First-principles data

| compound | symmetry | functional | result |
|---|---|---|---|
| Pd₈Ag₂As | P4/mmm | r2SCAN meta-GGA | unit cell volume (Z = 1) 173.4 Å³ |
| cubic LaAlO₃ | Pm3̄m | SevenNet-l3i5 (machine-learned potential) | unit cell volume 55.34 Å³; number of atoms in the cell 5; volume per atom 11.07 Å³ |
| DyNi₂Si₂ | I4/mmm | r2SCAN meta-GGA | unit cell volume (10 atoms) 147.1 Å³; volume per atom 14.71 Å³ |
| CaPdAl | P6̄2m | r2SCAN meta-GGA | unit cell volume 181.1 Å³; number of formula units Z 3 |